Calculated properties

SnSe2 on TeO2 | HSE06 with r²SCAN's spin-orbit shift | calculated energy gap of the bottom layer: 3.665 eV | calculated energy gap of the top layer: 1.452 eV